Computed values

r2SCAN predicts that AgGaCr2O8·2H2O (P-1) has an E_f of -1.45 eV atom⁻¹.
r2SCAN predicts that the Pt-Ag-Zn compound PtAg4Zn5 (P4/mmm) has an E_f of -0.15 eV atom⁻¹.
r2SCAN predicts that Rh2TaGe (rhodium tantalum germanide) (Cmcm) has an E_f of -0.55 eV atom⁻¹.
r2SCAN+SOC predicts that the Cu-Pt-Al compound CuPtAl3 (P2/c) (SL with (m, n) = (2, 2)) (remark: doubtful: it includes the strain energy of another functional's geometry) has an E_f of -0.64 eV atom⁻¹.
MACE-MPA-0 (machine-learned potential) gives the Al-Co-Cu compound AlCo2Cu4 (P1) an E_f of -0.03 eV atom⁻¹.
WC gives Li2SnGeS4 (Cm) (remark: doubtful: it includes the strain energy of another functional's geometry) an E_f of -0.80 eV atom⁻¹.
vdW-DF-cx gives the Pt-Sn compound Pt4Sn (I4/m) an E_f of -0.18 eV atom⁻¹.
HSE06 predicts that CrMoP2 (chromium molybdenum phosphide) (P-3m1) (SL with (m, n) = (1, 1)) has an E_f of -0.38 eV atom⁻¹.
r2SCAN gives the Ca-Au-Ga-Al compound CaAu4Ga2Al (R-3m) an E_f of -0.43 eV atom⁻¹.
r2SCAN gives CuZn2InSe4 (copper zinc indium selenide) (Cm) an E_f of -0.68 eV atom⁻¹.
r2SCAN+U gives Cs2ZnMnF6 (Fm-3m) an E_f of -2.90 eV atom⁻¹.
r2SCAN+rVV10 gives CsPdTe (C2/m) an E_f of -0.81 eV atom⁻¹.
r2SCAN gives Hf3NiIr2GaAl2 (Amm2) an E_f of -0.89 eV atom⁻¹.
HSE06 gives MgAgSb (magnesium silver antimonide) (P6_3mc) (remark: doubtful: it includes the strain energy of another functional's geometry) an E_f of -0.25 eV atom⁻¹.
r2SCAN predicts that MgZn6O7 (magnesium zinc oxide) (Imm2) has an E_f of -1.80 eV atom⁻¹.
r2SCAN predicts that Ba5Ca4 (I4/mmm) has an E_f of 0.03 eV atom⁻¹.